Calculations on Hg2TiSe2S2 in Fmm2 with HSE06 yield a unit cell volume (28 atoms) of 776.3 Å³ and a volume per atom of 27.72 Å³.

Calculations on Ti7Fe5Co in Cm with PBEsol yield a unit-cell volume of 342.3 Å³ and a number of formula units Z of 2.

Calculations on ZrTaPtGe2 in Cm with SevenNet-0 (machine-learned potential) yield a cell volume V of 357.8 Å³ and a number of formula units Z of 4.

With PET-MAD-S 1.6 (machine-learned potential), we obtain for willemite-II Si3N4 in I-43d a conventional cell volume of 267.7 Å³ and a number of formula units Z of 4.

With MACE-MPA-0 (machine-learned potential), we obtain for RhRu2 in P-3m1 a volume of the unit cell (Z = 1) of 42.29 Å³.

With rev-vdW-DF2, we obtain for perovskite BaZrS3 a unit cell volume (20 atoms) of 495.6 Å³.

Calculations on Y3Cu2Zn4 in C2/m with r2SCAN yield a cell volume of 349.6 Å³ and a number of formula units Z of 2.

With HISS, we obtain for La2OsPd in Amm2 a volume of the conventional unit cell (8 atoms) of 193.8 Å³.

With r2SCAN, we obtain for Bi3Ta13O36 in P1 a unit cell volume (52 atoms) of 664.0 Å³.

With r²SCAN+rVV10, we obtain for L12 PdAu3 in Pm-3m a unit cell volume (4 atoms) of 66.18 Å³.

Calculations on MgHgS2 in P-4m2 with LDA yield a cell volume of 92.64 Å³ and a number of formula units Z of 1.

With WC, we obtain for RbAu3Se2 in P-3m1 a unit-cell volume (Z = 1) of 167.5 Å³.

With r2SCAN, we obtain for Ca5Ti3F16 in R-3m a conventional cell volume (hexagonal axes, Z = 3) of 905.0 Å³ and a volume per atom of 12.57 Å³.

With LDA, we obtain for 4H-C a volume of the unit cell (8 atoms) of 45.03 Å³.

With PBEsol, we obtain for Cd2ZnS2Te in Imm2 a volume of the unit cell (Z = 2) of 307.6 Å³ and a volume per atom of 25.64 Å³.

With HSE06, we obtain for LiBa2AgBi2 in P-6m2 a conventional cell volume (Z = 1) of 200.6 Å³.

Calculations on Al3Ge in Pm-3m with LDA yield a unit cell volume (4 atoms) of 64.90 Å³ and a volume per atom of 16.23 Å³.

Calculations on La2CeIn2 in Immm with PET-OMat-S (machine-learned potential) (remark: doubtful: it relaxed to a cell whose proportions differ from the given one's by over 8%) yield a unit cell volume (Z = 2) of 328.8 Å³.

Calculations on NaBaPdH3 in P63/mmc with HSE06 yield a unit cell volume of 192.7 Å³ and a number of atoms in the cell of 12.

With rVV10, we obtain for Zr4Ti4Ag3Hg in I4mm a unit cell volume of 475.8 Å³, a number of atoms in the cell of 24 and a volume per atom of 19.82 Å³.

Calculations on CsPb2NpO6 in R3 with r2SCAN yield a volume of the conventional unit cell (hexagonal axes) of 610.5 Å³ and a number of formula units Z of 3.

Calculations on Ga6N2SbAs3 in P1 with PET-OMAD-S (machine-learned potential) yield a conventional cell volume (12 atoms) of 227.5 Å³.

Calculations on Cd3ZnSe4 in I-42m with PBEsol yield a unit-cell volume of 424.8 Å³, a number of formula units Z of 2 and a volume per atom of 26.55 Å³.

Calculations on Ca3Zn2Ga in P-3m1 with MACE-MPA-0 (machine-learned potential) yield a unit cell volume (Z = 2) of 299.3 Å³.